DFT results

According to PET-MAD-S 1.6 (machine-learned potential), Ga7PAs6 (space group R3) has a cell volume V (hexagonal axes) of 941.8 Å³ and a number of atoms in the cell of 42. At the GGA-PBEsol level, Sr2CdSb2 (space group Cmc21) shows a cell volume V of 653.4 Å³, a number of atoms in the cell of 20 and a volume per atom of 32.67 Å³. At the SevenNet-0 (machine-learned potential) level, Ag8In2Sb (space group C2/m) shows a cell volume V (Z = 2) of 455.4 Å³. According to rev-vdW-DF2, SbAsO3 (space group P21) has a cell volume V of 169.4 Å³ and a number of formula units Z of 2. According to PET-MAD-S 1.6 (machine-learned potential), CaAgGa3 (space group Fmm2) has a cell volume V of 401.3 Å³ and a number of atoms in the cell of 20. At the SevenNet-l3i5 (machine-learned potential) level, Co2NiSi6 (space group Immm) shows a cell volume V (18 atoms) of 232.0 Å³. At the PBE0 level, DyCuGe (space group P63mc) shows a cell volume V (Z = 2) of 112.9 Å³. According to GGA-PBE, Ni3Sn (space group Pmmn) has a cell volume V (Z = 2) of 104.1 Å³.